Q: What does r2SCAN give for In4AlGa5As8Bi2 [C2]?
A: The unit-cell volume (40 atoms) is 1072 Å³.

Task: estimate the PBEsol result for Ti₂WMoSi₄ [Pmm2, No. 25].
Answer: cell volume 114.5 Å³ and number of formula units Z 1

Q: What does PET-OMat-S (machine-learned potential) give for GaHf<sub>4</sub>GeB<sub>2</sub> [Amm2, #38]?
A: The unit cell volume (Z = 2) is 278.1 Å³.

Q: What does SCAN give for Rh3Pt [Pm-3m]?
A: The unit cell volume (Z = 1) is 55.20 Å³ and the volume per atom is 13.80 Å³.